DFT-HSE06 gives the point defect H_i in ordered Hg0.75Zn0.25S (space group P-43m) a (0/1+) donor level above the valence band of 1.04 eV and a (0/1+) donor level below the conduction band of 0.00 eV.
DFT-r2SCAN predicts that Hf2AuC (space group Cmcm) has a plasma frequency of 3.51 eV, a root mean square (RMS) electron velocity on the Fermi surface of 3.82 ×10⁵ m/s, a resistivity–mean free path product (ρλ) of 17.2 ×10⁻¹⁶ Ω m², a smallest intraband plasma frequency of 2.85 eV, a largest principal plasma frequency of 4.19 eV and a resistivity–mean free path product along the best axis of 13.3 ×10⁻¹⁶ Ω m².